Simulation summary

| crystal | symmetry | theory | remark | result |
|---|---|---|---|---|
| P63/mmc La(0001) on P21/c HfO2(10-1) | - | r2SCAN+rVV10 | this method failed a lab check: work of separation | work of separation 1.74 J/m² |
| Cd3 K2 P4 Sn1 | Cm | HSE06 | - | computed band gap 0.14 eV |